First-principles data

At the HSE06 level, Eu<sub>2</sub>H<sub>3</sub>Cl in P-3m1 shows an electronic contribution to the dielectric constant of 4.92, an optical refractive index of 2.22, a linear birefringence of 0.211, a below-gap reflectance of 0.143 and a clamped-ion polarisability of 12.8 Å³ per formula unit.